Calculations on In6PAs3Sb2 in Cm with PET-OMAD-S (machine-learned potential) yield a unit cell volume of 585.2 Å³ and a number of atoms in the cell of 24. With r2SCAN meta-GGA, we obtain for Sc3PtIn2 in P-3m1 a unit cell volume (Z = 1) of 123.9 Å³ and a volume per atom of 20.65 Å³. Calculations on Cu2InAlO4 in P-3m1 with SevenNet-l3i5 (machine-learned potential) yield a conventional cell volume of 97.20 Å³ and a number of atoms in the cell of 8. Calculations on VFeP in P2_1/m with r2SCAN meta-GGA yield a cell volume (18 atoms) of 206.3 Å³. Calculations on WVC2 in R-3m with r2SCAN meta-GGA yield a conventional cell volume (hexagonal axes) of 116.2 Å³, a number of atoms in the cell of 12 and a volume per atom of 9.686 Å³. Calculations on Ti2MoSi2 in C2/m with HSE06 hybrid DFT yield a unit cell volume of 146.4 Å³ and a number of atoms in the cell of 10. Calculations on CaHOAt in C2/m with BEEF-vdW yield a volume of the unit cell of 383.4 Å³ and a number of formula units Z of 4. With r2SCAN meta-GGA, we obtain for Ca3Cu4Ga2 in C2/m a cell volume V of 354.4 Å³ and a number of formula units Z of 2. Calculations on Pa8HfS17 in C2/m with r2SCAN meta-GGA yield a cell volume V (52 atoms) of 1188 Å³. Calculations on vacancy-ordered double perovskite Rb2SnCl6 with GGA-PBEsol yield a cell volume V of 1031 Å³ and a number of atoms in the cell of 36. With r²SCANh, we obtain for SrCaHf2Ta4O12 in Pmm2 a unit-cell volume (40 atoms) of 499.2 Å³. Calculations on InGa2Y2ScN6 in Amm2 with r2SCAN meta-GGA yield a unit-cell volume of 341.0 Å³, a number of atoms in the cell of 24 and a volume per atom of 14.21 Å³.